With r2SCAN+U+rVV10, we obtain for cubic Fr₂MnBr₆ (Fm3̄m) an E above hull of 34 meV atom⁻¹, a crystal density of 5.31 g/cm^3 and a SOC-corrected formation energy of -1.341 eV/atom.
With r²SCAN, we obtain for tetragonal Hf₂PdAl₈ (P4/mmm) an unscreened plasma energy of the conduction electrons of 4.64 eV, a lowest principal unscreened plasma frequency of 3.22 eV, a lowest-energy plasmon of 16.54 eV, a plasmonic quality factor −ε_1/ε_2 at 633 nm of 0.03, a solar absorptance α_s (opaque) of 38 % and a T_vis of a 10 nm film of 24 %.
With r2SCAN+U, we obtain for La2NiMnO6 (P21/c) an E above hull of 0.0 meV atom⁻¹ and a crystal density of 6.93 g/cm^3.
With r2SCAN+D4, we obtain for rhombohedral BiGeTe₃ (R3̄) an elastic shear modulus of 13 GPa and a modulus of elasticity in tension of 32 GPa.
With r²SCAN, we obtain for rhombohedral CrWN₂ (R3̄m) an elastic shear modulus of 187.2 GPa and a modulus of elasticity in tension of 459 GPa.
With TM, we obtain for ScMn3Pb2 (P-3m1) (remark: not the ground state) a DOS within ~0.4 eV of E_F of 0.760 states/eV per atom, a spin polarization ratio near the Fermi energy of -5.06 % and a maximum site-projected spin moment of 2.560 Bohr magnetons.
With r²SCAN, we obtain for orthorhombic Nb₂AuB₂ (Cmmm) a mean net atomic charge of Nb from Bader analysis of 1.38 e, a mean net atomic charge of Au from Bader analysis of -1.03 e and a mean net atomic charge of B from Bader analysis of -0.86 e.
With r2SCAN+rVV10, we obtain for Pm-3m NdZn(100) on Pmc21 ScAlN2(010) [wurtzite (10-10)] a minimum distance across the interface d_min of 1.95 angstrom and an interface dipole (ID) of 1.94 eV.
Calculations on tetragonal SrCu₂As₂ (I4/mmm) with r²SCAN yield a net spin moment of 0.0 μB per atom.
Calculations on tetragonal ordered Nb₀.₂₅Ta₀.₇₅ (P4/mmm) with GGA-PBEsol yield an elastic modulus C13 of 161.4 GPa, an elastic modulus C33 of 280.0 GPa, an elastic modulus C44 of 61.57 GPa, a Voigt-Reuss-Hill Poisson ratio ν_VRH of 0.364, a speed of sound (longitudinal, polycrystalline) of 4.343 km/s and a polycrystalline transverse sound velocity of 2.005 km/s.
Calculations on LiLa2FeO6 (R-3) with PBEsol+U (remark: not the ground state) yield a maximum site-projected spin moment of 2.844 Bohr magnetons.
Calculations on a fluorine interstitial in cubic CaSnF₆ (Fm3̄m) (optimal growth conditions for forming the defect) with r2SCAN with HSE06 band edges yield a formation energy at the VBM for charge state 0 of 1.79 eV and a formation energy at the VBM for charge state -1 of 4.76 eV.
With r2SCAN+rVV10 shifted to the HSE06 gap, we obtain for monoclinic Tl₂TbHoSe₄ (P2/m) (remark: 4f levels left out) a calculated absorption onset relative to the band gap of 1.18 eV, a photon energy hν at the 10 per micron onset of direct absorption of 3.45 eV, a direct optical absorption coefficient α at λ = 589 nm of 0.00 per μm and an ideal solar conversion efficiency of a 0.5 micron thick PV cell without phonon-assisted absorption of 3.6 %.
With r²SCAN, we obtain for Sr6CaZr(BO3)6 (R-3) a mean net atomic charge of Sr from Bader analysis of 1.66 e, a mean net atomic charge of Ca from Bader analysis of 1.63 e, a mean net atomic charge of Zr from Bader analysis of 2.70 e, a mean net atomic charge of B from Bader analysis of 2.40 e and a mean net atomic charge of O from Bader analysis of -1.59 e.
With r²SCAN, we obtain for cubic HoRh₃C (Pm3̄m) an absorptive part of the interband relative permittivity at 3 eV of 17 and an absorptive part of the interband relative permittivity at 5 eV of 12.
With r²SCAN, we obtain for CaAu3Ge (P4/nmm) a DOS at E_F with SOC of 0.42 per eV per atom.
With PET-OMat-S (machine-learned potential), we obtain for In4BAs4Sb (R3m) a bulk modulus B of 49 GPa.
With GLLB-SC, we obtain for monoclinic Sr₂CAs₂BrI (Cm) a harmonic mean of the directional hole effective masses of 0.600 m_e.
With r²SCAN, we obtain for rhombohedral NaBa₃SbO₆ (R3̄c) a cell volume per atom of 17 Å³ per atom.
Calculations on monoclinic In₆S₂Se₂Te₅ (C2/m) with rVV10 yield a softest optical mode frequency at q = 0 (negative if unstable) of -41.65 cm⁻¹.
With r²SCAN, we obtain for tetragonal Ta₄Nb₅Pd (P4/mmm) an unscreened plasma energy of the conduction electrons of 5.77 eV, a lowest principal unscreened plasma frequency of 4.56 eV, a lowest-energy plasmon of 13.62 eV, a plasmonic quality factor −ε_1/ε_2 at 633 nm of 0.49, a solar absorptance α_s (opaque) of 32 % and a T_vis of a 10 nm film of 24 %.
With r²SCAN, we obtain for a cubic WMn₂Si(110) slab (Fm3̄m) (10.1-Å-thick slab) (remark: doubtful) a work function Φ of 4.8 eV.
Calculations on Gd3Co4Sn13 (Pm-3n) with HSE yield a calculated band gap E_g of 0.0 eV.
With r²SCAN, we obtain for orthorhombic TiFeNiPt (Pmmm) a Re ε_r at 633 nm wavelength of 5.0 and an imaginary dielectric function ε_2(633 nm) of 52.